compound & symmetry & theory & low-frequency dielectric constant \\
\hline
barium indium aluminum oxide Ba$_{2}$InAlO$_{5}$ & Imma & PBEsol & 16.7 \\